Calculated properties

PBE+D3 run on monoclinic Zn3MgSe4 (Cm, No. 8) finished: hole mass (harmonic mean over directions) = 0.317 m_e, energy of mixing from ZnSe and MgSe in the P63mc structure = 7.736 meV/atom
PET-OMAD-S (machine-learned potential) run on tetragonal Ag2CdMg (P4/mmm, No. 123) (remark: doubtful: the cell and its end members may not have kept one structure) finished: energy of mixing from MgAg and CdAg in the Pm-3m structure = -14.56 meV/atom
HSE06 run on CaGeN2 (Pna21) finished: calculated band gap = 4.24 eV
r2SCAN+rVV10, from the optical spectrum run on Ca3MgPt2 (P21/m) finished: plasma energy of the free electrons = 3.19 eV
PBEsol run on trigonal Hf2CN (P-3m1, No. 164) finished: resistivity times mean free path, ρλ (in the basal plane) = 21.55 10⁻¹⁶ Ω m², resistivity times mean free path, ρλ (along c) = 8.038 10⁻¹⁶ Ω m²
PBEsol run on cubic Al2RhLi (Fm-3m, No. 225) finished: density of states within about 0.2 eV of the Fermi level = 0.366 states/eV per atom, mean Fermi velocity = 8.124 10⁵ m/s, shear modulus (Hill average) = 64.54 GPa, Young's modulus (Hill average) = 165.9 GPa, elastic constant C11 = 170.5 GPa, elastic constant C12 = 107.8 GPa
PBE run on triclinic CrCa2N3 (P-1, No. 2) finished: density = 3.49 g/cm³, energy above competing phases = -160 meV/atom, cohesive energy = 4.96 eV/atom
r2SCAN+D4 run on monoclinic AsPS3 (C2, No. 5) finished: calculated band gap = 1.95 eV
r2SCAN run on Al4Sb3P (P-43m) (remark: doubtful: it includes the strain energy of another functional's geometry) finished: energy of mixing from AlP and AlSb in the F-43m structure = 51.86 meV/atom
r2SCAN run on RbLiS (P4/nmm) (remark: doubtful: it includes the strain energy of another functional's geometry) finished: energy of formation = -1.40 eV/atom
PBEsol run on hexagonal La2O3 (P-3m1, No. 164) finished: shear modulus (Hill average) = 43.85 GPa, Young's modulus (Hill average) = 117.7 GPa, elastic constant C11 = 216.2 GPa, elastic constant C12 = 130.8 GPa, elastic constant C13 = 86.55 GPa
r2SCAN+U run on triclinic Co3Sb2O6 (P-1, No. 2) finished: density = 4.76 g/cm³
r2SCAN run on hexagonal Ag2Ra (P6/mmm, No. 191) finished: volume = 31.7 Å³/atom
r2SCAN run on AgTeS (Pmn21) finished: energy of formation = -0.04 eV/atom
r2SCAN+rVV10 run on hexagonal BiCuBa (P63/mmc, No. 194) finished: shear modulus = 30 GPa, Young's modulus = 74 GPa
Boltzmann equation in PET-OMat (on a structure that the potential relaxed and DFT didn't) run on dolomite-type BaSnB2O6, temperature: 300 finished: mean lattice thermal conductivity at 300 K by the Boltzmann equation in a learned potential = 3.20 W/(m K), lattice thermal conductivity in its best direction at 300 K by the Boltzmann equation in a learned potential = 3.60 W/(m K), lattice thermal conductivity in its worst direction at 300 K by the Boltzmann equation in a learned potential = 2.50 W/(m K), ratio of the best direction's lattice thermal conductivity to the worst's at 300 K by the Boltzmann equation in a learned potential = 1.42, mean lattice thermal conductivity with one isotope of each element at 300 K by the Boltzmann equation in a learned potential = 3.30 W/(m K), mean width of the phonons, as a share of their frequency, at 300 K by the Boltzmann equation in a learned potential = 2.8 %; vs measured: thermal conductivity = 5.4 W/(m K) (low-temperature cofired ceramic)